Simulation summary

Compound & Space group & Theory & Result \\
\hline
Ti$_{11}$Au$_{4}$Zn$_{9}$ & Cmmm, no. 65 & DFT-r2SCAN & distance between nearest zinc atoms 2.70 Å; shortest Ti–Au bond length 2.73 Å; shortest Ti–Zn bond length 2.75 Å; shortest Au–Zn bond length 2.83 Å \\
FeAgSn4 & I4/mcm & DFT-r2SCAN & shortest Fe–Sn bond length 2.82 Å; shortest Fe–Ag bond length 2.92 Å \\
Y$_{2}$Pd$_{2}$Ge$_{3}$ & Cmcm, no. 63 & DFT-r2SCAN & distance between nearest germanium atoms 2.46 Å; shortest Pd–Ge bond length 2.53 Å; shortest Y–Ge bond length 2.99 Å \\
LuVO$_{4}$ & Cmcm, no. 63 & DFT-r2SCAN & shortest V–O bond length 1.67 Å; shortest Lu–O bond length 2.19 Å \\
MoPt$_{2}$GeSi$_{2}$ & Pmc2$_{1}$, no. 26 & DFT-r2SCAN & shortest Pt–Si bond length 2.37 Å; shortest Pt–Ge bond length 2.52 Å; shortest Mo–Si bond length 2.53 Å \\
UOCl$_{4}$ & I4/m, no. 87 & r²SCAN+rVV10 & shortest U–O bond length 2.04 Å; shortest U–Cl bond length 2.47 Å \\
Cu$_{3}$Au & Pmmn, no. 59 & DFT-r2SCAN & distance between nearest copper atoms 2.56 Å; shortest Cu–Au bond length 2.63 Å \\
Cu$_{2}$Fe$_{3}$Ti(PO$_{4}$)$_{6}$ & P1, no. 1 & r²SCAN+U & shortest P–O bond length 1.51 Å; shortest Ti–O bond length 1.87 Å; shortest Fe–O bond length 1.89 Å; shortest Cu–O bond length 2.02 Å \\
Ca$_{2}$Cu$_{2}$In & C2/c, no. 15 & DFT-r2SCAN & distance between nearest copper atoms 2.45 Å; shortest Cu–In bond length 2.73 Å; shortest Ca–Cu bond length 3.08 Å \\
Na$_{4}$MoO$_{5}$ & P$\bar{1}$, no. 2 & DFT-r2SCAN & shortest Mo–O bond length 1.80 Å; shortest Na–O bond length 2.23 Å \\
Sr2InReN4 & P-1 & DFT-r2SCAN & shortest Re–N bond length 1.79 Å; shortest In–N bond length 2.27 Å; shortest Sr–N bond length 2.57 Å \\
C$_{6}$H$_{6}$N$_{4}$O$_{3}$Pb & P$\bar{1}$, no. 2 & r²SCAN+rVV10 & shortest Pb–N bond length 2.46 Å \\
Ta$_{5}$Ga$_{13}$ & Cmmm, no. 65 & DFT-r2SCAN & distance between nearest gallium atoms 2.57 Å; shortest Ta–Ga bond length 2.66 Å \\
Ag$_{6}$Sn$_{5}$ & C2/c, no. 15 & DFT-r2SCAN & distance between nearest silver atoms 2.80 Å; shortest Ag–Sn bond length 2.86 Å \\
clinohedrite (CaZnSiO$_{4}$·H$_{2}$O) & - & DFT-r2SCAN & shortest H–O bond length 0.99 Å; shortest Si–O bond length 1.62 Å; shortest Zn–O bond length 1.94 Å; shortest Ca–O bond length 2.30 Å \\
tetragonal Mn$_{3}$Ge & I4/mmm, no. 139 & DFT-r2SCAN & shortest Mn–Ge bond length 2.62 Å; distance between nearest manganese atoms 2.62 Å \\
RbPt$_{2}$S$_{3}$ & P$\bar{3}$m1, no. 164 & r²SCAN+rVV10 & shortest Pt–S bond length 2.34 Å; shortest Rb–S bond length 3.37 Å \\
Y$_{4}$IrPd$_{3}$ & P4/mmm, no. 123 & DFT-r2SCAN & shortest Y–Ir bond length 2.96 Å; shortest Y–Pd bond length 3.01 Å \\
NaTaS$_{3}$ & C2/c, no. 15 & DFT-r2SCAN & shortest Ta–S bond length 2.34 Å; shortest Na–S bond length 2.76 Å \\
K$_{3}$CmSi$_{2}$O$_{7}$ & P6$_{3}$/mmc, no. 194 & DFT-r2SCAN & shortest Si–O bond length 1.62 Å; shortest Cm–O bond length 2.33 Å; shortest K–O bond length 2.85 Å \\
Ba$_{2}$LaF$_{7}$ & P2$_{1}$/c, no. 14 & DFT-r2SCAN & shortest La–F bond length 2.38 Å; shortest Ba–F bond length 2.59 Å \\
Y$_{2}$RuPt$_{3}$Ga$_{4}$ & P$\bar{4}$m2, no. 115 & DFT-r2SCAN & shortest Pt–Ga bond length 2.44 Å; shortest Ru–Ga bond length 2.48 Å; shortest Y–Ru bond length 3.20 Å \\
Ni$_{3}$Ge & Pmmn, no. 59 & DFT-r2SCAN & shortest Ni–Ge bond length 2.46 Å; distance between nearest nickel atoms 2.47 Å \\
MnAu$_{14}$Ga & Amm2, no. 38 & DFT-r2SCAN & shortest Au–Ga bond length 2.78 Å; shortest Mn–Au bond length 2.79 Å; distance between nearest gold atoms 2.85 Å \\